First-principles data

Be8 Pt1 V3 (No. 156) was studied in r²SCAN, where its absorptive part of the interband relative permittivity at 3 eV equals 20 and its absorptive part of the interband relative permittivity at 5 eV equals 7.4.
Within r2SCAN+rVV10, Fm-3m Al(100) on P-4m2 CdZnTe2(001) [zincblende (100)] is found to have a minimum interfacial distance of 2.61 Å and an interfacial dipole energy of -0.16 eV.
Within r²SCAN, Ag4 Bi1 Sr1 (No. 216) is found to have a color coordinate L* of 81, an a* value of -3, a CIELAB b* (+ yellow, − blue) of 2 and a CIELAB chroma of 4.
Rb3Cd2MnF9 (P-3m1) was studied in r2SCAN+U shifted to the HSE06 gap, where its threshold energy for direct absorption of 1 per micrometer equals 4.63 eV, its calculated absorption onset relative to the band gap equals 1.00 eV, its threshold energy for direct absorption of 10 per micrometer equals 7.29 eV, its linear absorption coefficient (direct transitions, 589 nm) equals 0.00 per μm and its ideal PCE at 0.5 μm absorber thickness (direct transitions only) equals 0.0 %.
Within PET-OMat-S (machine-learned potential), C2 S1 Si1 V4 (No. 187) is found to have a ΔHf of -0.66 eV per atom.
ordered Hg0.75Zn0.25Te (No. 121) was studied in TASK, where its calculated Eg,dir^TASK − Eg,fund^TASK equals 0.00 eV.
Within r²SCAN, Au4 Ca1 Pd2 (No. 139) is found to have a bulk modulus B0 of 125 GPa.
Within r2SCAN+rVV10, C15H8ClNO2 (P-1) is found to have a single-crystal elastic constant C24 of -0.5 GPa, a single-crystal elastic constant C25 of 2.7 GPa, a single-crystal elastic constant C26 of -0.7 GPa, a single-crystal elastic constant C34 of -6.2 GPa, a single-crystal elastic constant C35 of 4.2 GPa and a single-crystal elastic constant C36 of -3.8 GPa.